{"formula": "As2CuO7Sc", "sg": "C2, no. 5", "xc": "r2SCAN + spin-orbit coupling", "remark": "The undoped crystal's own electrons and holes change the coefficient by 10 μV/K or more up to 10¹⁹ per cm³ at 600 K and up to 10²⁰ at 900 K, and the second set's often at heavier doping and lower temperature too. Those values, of which some even have their sign reversed, hang on the gap, and on giving electrons and holes the same relaxation time. r2SCAN usually makes a gap too narrow. HSE06 gives these bands a gap of 2.11 eV; The holes are so heavy that they may hop rather than move in bands, which the calculation assumes", "undoped Seebeck coefficient along the best-conducting direction at 600 K [μV/K]": -385, "undoped Seebeck coefficient along the best-conducting direction at 900 K [μV/K]": -286, "600 K undoped thermopower along the axis of second-highest σ [μV/K]": -477, "900 K undoped thermopower along the axis of second-highest σ [μV/K]": -334, "undoped Seebeck coefficient along the third-best conducting direction at 600 K [μV/K]": -394, "undoped Seebeck coefficient along the third-best conducting direction at 900 K [μV/K]": -287}